compound, space group, functional, result
orthorhombic Mg2WO5, "Cmcm, #63", r2SCAN+D3(BJ)-ATM, unit cell volume (Z = 4) 380.0 Å³
triclinic Cd31Be8IrTe40, "P1, #1", r2SCAN+rVV10, cell volume V (Z = 1) 2518 Å³
Tl2GeSe2, R-3m, r2SCAN+rVV10, cell volume V (hexagonal axes) 411.6 Å³; number of formula units Z 3
trigonal W2SSe3, "P3m1, #156", rev-vdW-DF2, volume of the unit cell 119.5 Å³; number of formula units Z 1
Sr2PdLi, P4/mmm, DFT (PBEsol), volume of the conventional unit cell (4 atoms) 118.8 Å³; volume per atom 29.70 Å³
rock-salt BaSe, "Fm-3m, #225", MACE-MPA-0+D3(BJ) (machine-learned potential), unit cell volume (Z = 4) 287.5 Å³; volume per atom 35.94 Å³
rhombohedral Fe4Rh, "R-3m, #166", r2SCAN meta-GGA, unit-cell volume (hexagonal axes) 186.6 Å³; number of atoms in the cell 15
tetragonal Na2WS4, "I-42m, #121", r2SCAN+rVV10, unit-cell volume 356.6 Å³; number of formula units Z 2; volume per atom 25.47 Å³